First-principles data

LiNb3O8 [C2/c] | r²SCAN shifted to the HSE06 gap | long-wavelength limit of the optical refractive index n_∞: 2.24 | high-frequency relative permittivity: 5.01 | refractive index at a wavelength of 589 nm: 2.31 | long-wavelength birefringence: 0.147 | refractive-index anisotropy at 589 nm: 0.167 | Abbe coefficient: 24
Ru5PtGa6 [Immm] | r²SCAN | elastic shear modulus: 103 GPa | Young's modulus (Y): 268 GPa | Poisson's ratio (μ): 0.30 | ρ_calc: 11.4 g cm⁻³ | incompressibility K: 223 GPa | A^U: 0.00